DFT results

formula  space group  system  theory  result
AgMg2WO6  P1  -  r2SCAN meta-GGA  calculated direct gap Eg^dir 0.35 eV; calculated electronic band gap Eg with SOC included 0.35 eV
monoclinic Y₂Mg₃Ga₂  C2/m  -  r2SCAN meta-GGA  real dielectric function ε1(633 nm) -4.5; imaginary part of the relative permittivity at 633 nm 18
trigonal B₂Al₂NP₃  P3m1  -  DFT (PBEsol)  atomic volume 13.3 Å3/atom
tetragonal LaAgOSe  P4/nmm  at 300 K  r2SCAN meta-GGA  phonon thermal conductivity 1.8 W m-1 K-1; lattice thermal conductivity without isotope scattering 1.8 W m-1 K-1; κL at 100 nm grain size 1.6 W m-1 K-1; lattice thermal diffusivity 0.93 mm²/s; heat capacity at constant volume (Cv) 1.91 MJ/(m³ K); heat-capacity-weighted mean anharmonic linewidth relative to frequency (%) 7.2